We ran r2SCAN meta-GGA on CuAu-ordered GaAlN2 in P-4m2, No. 115 (calculated at 300 K) and found that its median mean free path of heat-carrying phonons is 330 nm, its median group velocity vg of the heat carriers is 5.1 km/s and its median phonon lifetime (heat-carrying modes) is 65 ps.